crystal, space group, case, theory, remark, result
fluorite-type PtGa2, -, at 6 GPa, PBEsol, doubtful, electron-phonon coupling strength λ 0.681
LiAg7, Fm-3m, at the lattice parameters of LiPt7, PBEsol, -, electron-phonon coupling strength λ 0.117; electron mean free path at 300 K 44.37 nm